DFT results

| Crystal | Symmetry | Method | Result |
|---|---|---|---|
| C5H4F2OS2 | C2/c, no. 15 | rVV10 | unit cell volume 705.2 Å³; number of atoms in the cell 56; volume per atom 12.59 Å³ |
| BiAlSe2 | R-3m | r²SCAN | unit cell volume (hexagonal axes) 301.7 Å³; number of atoms in the cell 12; volume per atom 25.14 Å³ |
| GaYCu2Se4 | I-42m, no. 121 | N12 | unit cell volume (16 atoms) 379.2 Å³ |
| AuCs5O2S | P4/mmm, no. 123 | r²SCAN | unit cell volume (9 atoms) 330.8 Å³ |
| palladium silicide | Fm-3m, no. 225 | GGA-PBEsol | unit cell volume (Z = 4) 180.9 Å³ |
| InB3N3P | Amm2, no. 38 | SCAN | unit cell volume (Z = 2) 230.5 Å³ |
| tetragonal barium titanate | P4mm, no. 99 | GGA-PBEsol | unit cell volume (Z = 1) 63.37 Å³ |
| wurtzite lithium chloride | - | PBEsol+D3(BJ) | unit cell volume 78.61 Å³; number of formula units Z 2; volume per atom 19.65 Å³ |